| Crystal | Space group | Theory | Result |
|---|---|---|---|
| thorium telluride (ThTe) | P-6m2 | r2SCAN+rVV10 | least plasma energy over polarisations 0.83 eV; share of sunlight that a flat surface absorbs 51 %; plasmonic quality −ε1/ε2 at 633 nm 0.31; reflectance at 633 nm 34 %; transmittance of daylight through a film 200 nm thick 1 %; contrast of the reflectance between polarisations at 633 nm 33 points |
| RuOsO2Br4 | C2/m | r²SCAN | least plasma energy over polarisations 0.20 eV; share of sunlight that a flat surface absorbs 56 %; plasmonic quality −ε1/ε2 at 633 nm 0.00; reflectance at 633 nm 45 %; transmittance of daylight through a film 10 nm thick 74 % |